Computed values

1. GaAlP2 in P-4m2, tetragonal: PET-OMAD-S+D3(BJ) (machine-learned potential) unit cell volume 158.1 Å³, number of formula units Z 2
2. double perovskite Ba2YSbO6 in Fm-3m: optB88-vdW unit cell volume (Z = 4) 607.3 Å³
3. Tm2Mn3Zn3Sn3 in Amm2, orthorhombic: DFT-PBE unit cell volume 443.7 Å³, number of formula units Z 2
4. CaPtSn2 in Immm: DFT (r2SCAN) unit cell volume 773.8 Å³, number of formula units Z 8